DFT results

Compound & Space group & Method & Remark & Result \\
\hline
rhombohedral Al$_2$PBi & R3m & DFT (PBE) & - & cell volume (hexagonal axes) 317.7 Å³; number of formula units Z 3; volume per atom 26.47 Å³ \\
tetragonal Co$_3$B & I$\bar{4}$ & r2SCAN meta-GGA & - & volume of the conventional unit cell 293.8 Å³; number of atoms in the cell 32 \\
CaTi2SnO6 & Amm2 & r2SCAN meta-GGA & - & conventional cell volume (20 atoms) 256.4 Å³ \\
trigonal LiNiGaCl$_6$ & P$\bar{3}$1c & r2SCAN meta-GGA & not the ground state & cell volume V 344.9 Å³; number of formula units Z 2 \\
tetragonal YV$_2$Si$_2$ & I4/mmm & r2SCAN meta-GGA & - & cell volume V (Z = 2) 166.6 Å³ \\
triclinic C$_6$H$_{12}$Se$_2$ & P$\bar{1}$ & r²SCAN+D3(BJ) & - & unit cell volume 413.7 Å³; number of atoms in the cell 40 \\
monoclinic SnO$_2$ & C2/c & PET-OMAD-S+D3(BJ) (machine-learned potential) & - & conventional cell volume (Z = 8) 355.7 Å³ \\
tetragonal Li$_7$SiF$_3$ & P4/mmm & r2SCAN meta-GGA & - & conventional cell volume (Z = 1) 129.4 Å³ \\
orthorhombic IrGe & Pnma & DFT-LDA & - & volume of the conventional unit cell (8 atoms) 122.8 Å³; volume per atom 15.35 Å³ \\
hexagonal SnNbSe$_4$ & P6$_3$/mmc & r²SCAN+rVV10 & - & unit cell volume (Z = 2) 318.4 Å³ \\
rhombohedral RhBO$_3$ & R$\bar{3}$c & HSE06 hybrid DFT & - & cell volume (hexagonal axes) 267.0 Å³; number of formula units Z 6 \\
tetragonal CeNiBC & P4/nmm & r2SCAN meta-GGA & - & volume of the conventional unit cell (Z = 2) 100.2 Å³ \\